Computed values

When BaLa4Cr4TiO15 in Cmmm is calculated with DFT-r2SCAN, the antiferromagnetic ordering temperature is 266 K, the T_ord (mean field) is 444 K, the Weiss constant θ is -487 K, the spin wave (SW) bandwidth W_SW is 88 meV, the maximum magnon velocity is 29 km/s and the minimum spin-wave velocity is 16 km/s. When Cu3CdTi4O12 in Im-3, No. 204 is calculated with r2SCAN+U, the antiferromagnetic ordering temperature is 15 K, the T_ord (mean field) is 18 K, the Weiss constant θ is -7.1 K, the spin wave (SW) bandwidth W_SW is 14 meV and the maximum magnon velocity is 4.1 km/s. We ran DFT-r2SCAN on LaCo2In5 in Immm, No. 71 and found that its antiferromagnetic ordering temperature is 136 K, its T_ord (mean field) is 199 K and its spin wave (SW) bandwidth W_SW is 161 meV. We ran r2SCAN+U+rVV10 on FeF4 in P21/c, No. 14 and found that its antiferromagnetic ordering temperature is 26 K, its T_ord (mean field) is 84 K, its Weiss constant θ is -123 K, its spin wave (SW) bandwidth W_SW is 11 meV and its maximum magnon velocity is 3.6 km/s. We ran DFT-r2SCAN on CaHgF5 in C2/c, No. 15 and found that its antiferromagnetic ordering temperature is 26 K, its T_ord (mean field) is 52 K, its Weiss constant θ is -24 K, its spin wave (SW) bandwidth W_SW is 34 meV and its maximum magnon velocity is 21 km/s. When LaCo2Ga2 in I4/mmm, No. 139 is calculated with DFT-r2SCAN (remark: The state that began with all its spins parallel has lost its moments, and lies 77 meV per spin above this order in r2SCAN, which is far less than parallel spins do in the model. So its spins don't follow the model, and none of these values can be relied on), the antiferromagnetic ordering temperature is 441 K, the T_ord (mean field) is 707 K, the Weiss constant θ is -849 K, the spin wave (SW) bandwidth W_SW is 416 meV and the maximum magnon velocity is 140 km/s. When BaZnMnTe3 in Cmcm, No. 63 is calculated with r2SCAN+rVV10, the antiferromagnetic ordering temperature is 28 K, the T_ord (mean field) is 74 K, the Weiss constant θ is -74 K, the spin wave (SW) bandwidth W_SW is 7.7 meV and the maximum magnon velocity is 6.5 km/s. We ran r2SCAN+U on YFe(AsO4)2 in I-4m2, No. 119 and found that its antiferromagnetic ordering temperature is 34 K, its T_ord (mean field) is 58 K, its Weiss constant θ is -52 K, its spin wave (SW) bandwidth W_SW is 6.2 meV, its maximum magnon velocity is 4.3 km/s and its minimum spin-wave velocity is 0.82 km/s. We ran r2SCAN+rVV10 on Rb2OsBr4F2 in C2/m, No. 12 and found that its antiferromagnetic ordering temperature is 8.1 K, its T_ord (mean field) is 11 K, its Weiss constant θ is -11 K, its spin wave (SW) bandwidth W_SW is 3.3 meV, its maximum magnon velocity is 2.3 km/s and its minimum spin-wave velocity is 1.3 km/s. We ran DFT-r2SCAN on Sr2TcO4 in I4/mmm, No. 139 and found that its antiferromagnetic ordering temperature is 465 K, its T_ord (mean field) is 1060 K, its Weiss constant θ is -995 K, its spin wave (SW) bandwidth W_SW is 216 meV and its maximum magnon velocity is 93 km/s. When Y2NiPdO6 in P21/c, No. 14 is calculated with r2SCAN+U, the antiferromagnetic ordering temperature is 18 K, the T_ord (mean field) is 25 K, the Weiss constant θ is -17 K, the spin wave (SW) bandwidth W_SW is 7.0 meV, the maximum magnon velocity is 4.3 km/s and the minimum spin-wave velocity is 1.9 km/s. When V9S8 in P1 is calculated with DFT-r2SCAN, the antiferromagnetic ordering temperature is 807 K and the T_ord (mean field) is 1580 K.